Computed values

crystal & space group & method & result \\
\hline
LaScZn10 & Pmmm & r2SCAN & states at the Fermi level per eV per atom of its element (La 5d) 0.84; states at the Fermi level per eV per atom of its element (La 4f) 0.082; states at the Fermi level per eV per atom of its element (Sc 3d) 1.03; states at the Fermi level per eV per atom of its element (Zn 3d) 0.007 \\
Cu$_{3}$FeS$_{4}$ & P-43m & r2SCAN & states at the Fermi level per eV per atom of its element (Cu 3d) 0.24; states at the Fermi level per eV per atom of its element (Fe 3d) 0.34; states at the Fermi level per eV per atom of its element (S 3p) 0.41 \\
Mg6Ir2Au & P-3m1 & r2SCAN & states at the Fermi level per eV per atom of its element (Ir 5d) 0.63; states at the Fermi level per eV per atom of its element (Au 5d) 0.071 \\
SrCa$_{2}$Ag$_{9}$ & R-3m & r2SCAN & states at the Fermi level per eV per atom of its element (Sr 4d) 0.44; states at the Fermi level per eV per atom of its element (Ca 3d) 0.43; states at the Fermi level per eV per atom of its element (Ag 4d) 0.038 \\
FeNi$_{6}$Pd & P-6m2 & r2SCAN & states at the Fermi level per eV per atom of its element (Fe 3d) 0.37; states at the Fermi level per eV per atom of its element (Ni 3d) 1.32; states at the Fermi level per eV per atom of its element (Pd 4d) 0.97 \\
Pd$_{12}$InBi$_{3}$ & P4/mmm & r2SCAN & states at the Fermi level per eV per atom of its element (Pd 4d) 0.35; states at the Fermi level per eV per atom of its element (In 5s) 0.043; states at the Fermi level per eV per atom of its element (In 5p) 0.17; states at the Fermi level per eV per atom of its element (Bi 6s) 0.039; states at the Fermi level per eV per atom of its element (Bi 6p) 0.71 \\
Cu2Au6Zn & P42/mnm & r2SCAN & states at the Fermi level per eV per atom of its element (Cu 3d) 0.13; states at the Fermi level per eV per atom of its element (Au 5d) 0.092; states at the Fermi level per eV per atom of its element (Zn 3d) 0.006 \\
Sc$_{4}$IrZn$_{3}$ & P4/mmm & r2SCAN & states at the Fermi level per eV per atom of its element (Sc 3d) 0.90; states at the Fermi level per eV per atom of its element (Ir 5d) 0.40; states at the Fermi level per eV per atom of its element (Zn 3d) 0.020 \\
Sc$_{4}$Rh$_{5}$Cu & P4/mmm & r2SCAN & states at the Fermi level per eV per atom of its element (Sc 3d) 0.25; states at the Fermi level per eV per atom of its element (Rh 4d) 0.34; states at the Fermi level per eV per atom of its element (Cu 3d) 0.27 \\
Mg$_{2}$Rh$_{3}$Sb$_{2}$ & R3m & r2SCAN & states at the Fermi level per eV per atom of its element (Rh 4d) 0.21; states at the Fermi level per eV per atom of its element (Sb 5s) 0.029; states at the Fermi level per eV per atom of its element (Sb 5p) 0.20 \\
Eu$_{5}$Bi$_{3}$ & P6$_{3}$/mcm & r²SCAN+rVV10 & states at the Fermi level per eV per atom of its element (Eu 5d) 0.13; states at the Fermi level per eV per atom of its element (Eu 4f) 0.29; states at the Fermi level per eV per atom of its element (Bi 6s) 0.002; states at the Fermi level per eV per atom of its element (Bi 6p) 0.043 \\
Tl$_{2}$MnUTe$_{4}$ & P2/m & r²SCAN+rVV10 & states at the Fermi level per eV per atom of its element (Tl 6s) 0.009; states at the Fermi level per eV per atom of its element (Tl 6p) 0.039; states at the Fermi level per eV per atom of its element (Mn 3d) 0.017; states at the Fermi level per eV per atom of its element (U 6d) 0.076; states at the Fermi level per eV per atom of its element (U 5f) 1.23; states at the Fermi level per eV per atom of its element (Te 5s) 0.005 \\
Sc$_{6}$AsP$_{5}$ & C2/m & r2SCAN & states at the Fermi level per eV per atom of its element (Sc 3d) 0.12; states at the Fermi level per eV per atom of its element (As 4s) 0.00; states at the Fermi level per eV per atom of its element (As 4p) 0.094; states at the Fermi level per eV per atom of its element (P 3p) 0.077 \\
TbOs$_{2}$Si$_{2}$ & I4/mmm & r2SCAN & states at the Fermi level per eV per atom of its element (Tb 5d) 0.55; states at the Fermi level per eV per atom of its element (Os 5d) 0.68; states at the Fermi level per eV per atom of its element (Si 3p) 0.15 \\
MgZr$_{3}$Ti & C2/m & r2SCAN & states at the Fermi level per eV per atom of its element (Zr 4d) 0.88; states at the Fermi level per eV per atom of its element (Ti 3d) 0.82 \\
VRuIrPt & Pmmm & r2SCAN & states at the Fermi level per eV per atom of its element (V 3d) 0.50; states at the Fermi level per eV per atom of its element (Ru 4d) 0.54; states at the Fermi level per eV per atom of its element (Ir 5d) 0.38; states at the Fermi level per eV per atom of its element (Pt 5d) 0.18 \\
MgZnGa$_{6}$ & P4/mmm & r2SCAN & states at the Fermi level per eV per atom of its element (Zn 3d) 0.017; states at the Fermi level per eV per atom of its element (Ga 4s) 0.098; states at the Fermi level per eV per atom of its element (Ga 4p) 0.21 \\
Sr$_{2}$AgGe$_{2}$Si & Fmmm & r2SCAN & states at the Fermi level per eV per atom of its element (Sr 4d) 0.16; states at the Fermi level per eV per atom of its element (Ag 4d) 0.014; states at the Fermi level per eV per atom of its element (Ge 4s) 0.005; states at the Fermi level per eV per atom of its element (Ge 4p) 0.14; states at the Fermi level per eV per atom of its element (Si 3p) 0.095 \\
CaYRh4Sn2 & P-6m2 & r2SCAN & states at the Fermi level per eV per atom of its element (Ca 3d) 0.29; states at the Fermi level per eV per atom of its element (Y 4d) 0.51; states at the Fermi level per eV per atom of its element (Rh 4d) 0.57; states at the Fermi level per eV per atom of its element (Sn 5s) 0.048; states at the Fermi level per eV per atom of its element (Sn 5p) 0.47 \\
Ta$_{4}$Al$_{5}$ & I4/mmm & r2SCAN & states at the Fermi level per eV per atom of its element (Ta 5d) 0.52; states at the Fermi level per eV per atom of its element (Al 3p) 0.13 \\
NiTeSe4 & C2/m & r²SCAN+rVV10 & states at the Fermi level per eV per atom of its element (Ni 3d) 0.54; states at the Fermi level per eV per atom of its element (Te 5s) 0.10; states at the Fermi level per eV per atom of its element (Te 5p) 0.11; states at the Fermi level per eV per atom of its element (Se 4p) 0.46 \\
SrRh$_{2}$Si$_{2}$ & I4/mmm & r2SCAN & states at the Fermi level per eV per atom of its element (Sr 4d) 0.24; states at the Fermi level per eV per atom of its element (Rh 4d) 0.23; states at the Fermi level per eV per atom of its element (Si 3p) 0.21 \\
Hf3NiIr2ZnGa2 & Amm2 & r2SCAN & states at the Fermi level per eV per atom of its element (Hf 5d) 0.79; states at the Fermi level per eV per atom of its element (Ni 3d) 0.57; states at the Fermi level per eV per atom of its element (Ir 5d) 0.42; states at the Fermi level per eV per atom of its element (Zn 3d) 0.014; states at the Fermi level per eV per atom of its element (Ga 4s) 0.025; states at the Fermi level per eV per atom of its element (Ga 4p) 0.54 \\
YAgGa & Imm2 & r2SCAN & states at the Fermi level per eV per atom of its element (Y 4d) 0.68; states at the Fermi level per eV per atom of its element (Ag 4d) 0.042; states at the Fermi level per eV per atom of its element (Ga 4s) 0.014; states at the Fermi level per eV per atom of its element (Ga 4p) 0.18 \\